Compound & Symmetry & Functional & Result \\
\hline
hexagonal IrSb2Y6 & P-62m, hexagonal & r2SCAN+rVV10 & mean net atomic charge of Y from Bader analysis 1.34 e; mean net atomic charge of Ir from Bader analysis -3.58 e; mean net atomic charge of Sb from Bader analysis -2.21 e \\
tetragonal Ba2Cu3O2Se2 & I4/mmm, tetragonal & DFT-r2SCAN & mean net atomic charge of Ba from Bader analysis 1.47 e; mean net atomic charge of Cu from Bader analysis 0.55 e; mean net atomic charge of O from Bader analysis -1.28 e; mean net atomic charge of Se from Bader analysis -1.01 e \\
tetragonal CrNb2Si2 & P4/mbm, tetragonal & DFT-r2SCAN & mean net atomic charge of Nb from Bader analysis 0.86 e; mean net atomic charge of Cr from Bader analysis 0.50 e; mean net atomic charge of Si from Bader analysis -1.11 e \\
monoclinic CeO9Ta3 & C2/m, monoclinic & r2SCAN+U & mean net atomic charge of Ce from Bader analysis 2.25 e; mean net atomic charge of Ta from Bader analysis 3.05 e; mean net atomic charge of O from Bader analysis -1.27 e \\
Y2PdCuGa4 & Amm2 & DFT-r2SCAN & mean net atomic charge of Y from Bader analysis 1.64 e; mean net atomic charge of Pd from Bader analysis -1.17 e; mean net atomic charge of Cu from Bader analysis -0.65 e; mean net atomic charge of Ga from Bader analysis -0.36 e \\
tetragonal Ag3Zn & P4/mmm, tetragonal & DFT-r2SCAN & mean net atomic charge of Ag from Bader analysis -0.10 e; mean net atomic charge of Zn from Bader analysis 0.29 e \\
BaMg3Sn2 & C2/m & DFT-r2SCAN & mean net atomic charge of Ba from Bader analysis 1.26 e; mean net atomic charge of Mg from Bader analysis 1.28 e; mean net atomic charge of Sn from Bader analysis -2.55 e \\
rhombohedral Ba8Pd3Pt & R-3m, rhombohedral & r2SCAN+rVV10 & mean net atomic charge of Ba from Bader analysis 0.83 e; mean net atomic charge of Pd from Bader analysis -1.62 e; mean net atomic charge of Pt from Bader analysis -1.79 e \\
rhombohedral Cs2O12PuU3 & R-3m, rhombohedral & r2SCAN+U & mean net atomic charge of Cs from Bader analysis 0.93 e; mean net atomic charge of U from Bader analysis 3.06 e; mean net atomic charge of Pu from Bader analysis 2.54 e; mean net atomic charge of O from Bader analysis -1.13 e \\
tetragonal Au3Mn & I4/mmm, tetragonal & DFT-r2SCAN & mean net atomic charge of Mn from Bader analysis 1.08 e; mean net atomic charge of Au from Bader analysis -0.36 e \\
triclinic AgCa2O6Te & P1, triclinic & DFT-r2SCAN & mean net atomic charge of Ag from Bader analysis 1.02 e; mean net atomic charge of Ca from Bader analysis 1.62 e; mean net atomic charge of Te from Bader analysis 3.37 e; mean net atomic charge of O from Bader analysis -1.27 e \\
orthorhombic B3SiY2 & Fmmm, orthorhombic & DFT-r2SCAN & mean net atomic charge of Y from Bader analysis 1.56 e; mean net atomic charge of Si from Bader analysis -0.24 e; mean net atomic charge of B from Bader analysis -0.96 e \\
monoclinic C14H10N2O4W & C2/c, monoclinic & r2SCAN+rVV10 & mean net atomic charge of N from Bader analysis -1.36 e; mean net atomic charge of H from Bader analysis 0.08 e; mean net atomic charge of W from Bader analysis 1.70 e; mean net atomic charge of C from Bader analysis 0.36 e; mean net atomic charge of O from Bader analysis -1.23 e \\
rhombohedral Fe8GaHf3 & R3m, rhombohedral & DFT-r2SCAN & mean net atomic charge of Hf from Bader analysis 1.37 e; mean net atomic charge of Fe from Bader analysis -0.50 e; mean net atomic charge of Ga from Bader analysis -0.13 e \\
monoclinic GeO5Sc5 & C2/m, monoclinic & DFT-r2SCAN & mean net atomic charge of Sc from Bader analysis 1.82 e; mean net atomic charge of Ge from Bader analysis -1.94 e; mean net atomic charge of O from Bader analysis -1.43 e \\
tetragonal Co8Zn & I4/mmm, tetragonal & DFT-r2SCAN & mean net atomic charge of Co from Bader analysis -0.01 e; mean net atomic charge of Zn from Bader analysis 0.11 e \\
triclinic Ca2Cr5La8O30Ti5 & P-1, triclinic & r2SCAN+U & mean net atomic charge of Ca from Bader analysis 1.61 e; mean net atomic charge of La from Bader analysis 2.14 e; mean net atomic charge of Cr from Bader analysis 1.86 e; mean net atomic charge of Ti from Bader analysis 2.18 e; mean net atomic charge of O from Bader analysis -1.35 e \\
triclinic C9H10Br3NO & P-1, triclinic & r2SCAN+rVV10 & mean net atomic charge of C from Bader analysis 0.16 e; mean net atomic charge of H from Bader analysis 0.10 e; mean net atomic charge of O from Bader analysis -1.20 e; mean net atomic charge of N from Bader analysis -1.01 e; mean net atomic charge of Br from Bader analysis -0.09 e \\
Ca2Sc2Sn2O & I4/mmm & DFT-r2SCAN & mean net atomic charge of Ca from Bader analysis 1.39 e; mean net atomic charge of Sc from Bader analysis 1.56 e; mean net atomic charge of Sn from Bader analysis -2.18 e; mean net atomic charge of O from Bader analysis -1.52 e \\
orthorhombic F4RbY & Cmcm, orthorhombic & DFT-r2SCAN & mean net atomic charge of Rb from Bader analysis 0.92 e; mean net atomic charge of Y from Bader analysis 2.39 e; mean net atomic charge of F from Bader analysis -0.83 e \\
hexagonal BaSn3 & P6_3/mmc, hexagonal & DFT-r2SCAN & mean net atomic charge of Ba from Bader analysis 1.24 e; mean net atomic charge of Sn from Bader analysis -0.41 e \\
trigonal CeFr3O8P2 & P-3m1, trigonal & r2SCAN+U & mean net atomic charge of Fr from Bader analysis 0.89 e; mean net atomic charge of Ce from Bader analysis 2.27 e; mean net atomic charge of P from Bader analysis 3.85 e; mean net atomic charge of O from Bader analysis -1.58 e \\
orthorhombic AlGeZr & Cmcm, orthorhombic & DFT-r2SCAN & mean net atomic charge of Zr from Bader analysis 1.23 e; mean net atomic charge of Al from Bader analysis -0.17 e; mean net atomic charge of Ge from Bader analysis -1.06 e \\
tetragonal FePt2Rh9 & P4/mmm, tetragonal & DFT-r2SCAN & mean net atomic charge of Fe from Bader analysis 0.79 e; mean net atomic charge of Rh from Bader analysis -0.02 e; mean net atomic charge of Pt from Bader analysis -0.30 e \\